Simulation summary

tetragonal PdF₂ (space group P4₂/mnm), in the ZnF₂ lattice
functional: GGA-PBEsol
density of states within about 0.2 eV of the Fermi level: 0.685 states/eV per atom

orthorhombic MoVN₂ (space group Pmm2)
functional: r²SCAN
density of states within about 0.2 eV of the Fermi level: 0.475 states/eV per atom
mean Fermi velocity: 3.909 10⁵ m/s

Cd2STe (space group R-3m)
functional: r²SCAN
density of states within about 0.2 eV of the Fermi level: 0.203 states/eV per atom
mean Fermi velocity: 4.890 10⁵ m/s

trigonal Al₂LaSb₂ (space group P-3m1), in the LaAl₂Ge₂ lattice
functional: GGA-PBE
density of states within about 0.2 eV of the Fermi level: 0.597 states/eV per atom

cubic AgNi₂Ge (space group Fm-3m), in the Ni₂AgSn lattice
functional: GGA-PBEsol
density of states within about 0.2 eV of the Fermi level: 0.705 states/eV per atom
mean Fermi velocity: 4.740 10⁵ m/s
largest spin moment on one atom: 0.000 μB

tetragonal Ni₂ZrSi₂ (space group I4/mmm)
functional: GGA-PBEsol
density of states within about 0.2 eV of the Fermi level: 0.583 states/eV per atom
shear modulus (Hill average): 88.16 GPa
Young's modulus (Hill average): 228.3 GPa
elastic constant C11: 278.0 GPa
elastic constant C12: 112.5 GPa
elastic constant C13: 150.2 GPa

rocksalt LaSb (space group Fm-3m)
functional: DFT-LDA
density of states within about 0.2 eV of the Fermi level: 0.160 states/eV per atom
mean Fermi velocity: 6.095 10⁵ m/s
shear modulus (Hill average): 34.15 GPa
Young's modulus (Hill average): 86.61 GPa
elastic constant C11: 157.2 GPa
elastic constant C12: 14.77 GPa

trigonal AlCuNi (space group P3m1)
functional: GGA-PBEsol
density of states within about 0.2 eV of the Fermi level: 0.541 states/eV per atom
mean Fermi velocity: 4.845 10⁵ m/s
shear modulus (Hill average): 59.45 GPa
Young's modulus (Hill average): 157.8 GPa
elastic constant C11: 232.7 GPa
elastic constant C12: 108.3 GPa

tetragonal Ag₂Sc (space group I4/mmm)
functional: rSCAN
density of states within about 0.2 eV of the Fermi level: 0.365 states/eV per atom
mean Fermi velocity: 5.478 10⁵ m/s

tetragonal Zn₂CuAg (space group P4/mmm), (110) face, 8.5 Å thick
functional: PBE+D3
remark: doubtful
density of states within about 0.2 eV of the Fermi level: 0.328 states/eV per atom

tetragonal CuIr (space group P4/mmm)
functional: GGA-PBE
density of states within about 0.2 eV of the Fermi level: 1.570 states/eV per atom
mean Fermi velocity: 3.376 10⁵ m/s

half-Heusler RuZrSb
functional: TPSS
density of states within about 0.2 eV of the Fermi level: 1.377 states/eV per atom
mean Fermi velocity: 2.758 10⁵ m/s